## monoclinic Ca2Ti2SnO8 in C2/m, No. 12
DFT (r2SCAN) results
CV at 50 K: 27 J/(mol K)
CV at 100 K: 90 J/(mol K)
CV at 200 K: 191 J/(mol K)
CV at 298 K: 246 J/(mol K)
CV at 600 K: 300 J/(mol K)
CV at 1000 K: 316 J/(mol K)

## monoclinic dinitrogen tetroxide (N2O4) in P2_1/c, No. 14
r²SCAN+rVV10 results
CV at 50 K: 32.4 J/(mol K)
CV at 100 K: 55.2 J/(mol K)
CV at 200 K: 78.0 J/(mol K)
CV at 298 K: 93.0 J/(mol K)
CV at 600 K: 119.4 J/(mol K)
CV at 1000 K: 135.0 J/(mol K)